Computed values

CaPuV2O8 in I-4m2 by r2SCAN meta-GGA => effective mass of conduction electrons within the a–b plane 14 m_e, conduction-band effective mass along c 19 m_e
C14H15NO4 in P-1 by r2SCAN+rVV10 => electron effective mass at 3° from the b axis 6.5 m_e, effective mass of conduction electrons along a direction inclined 8° to the reciprocal lattice vector a* 44 m_e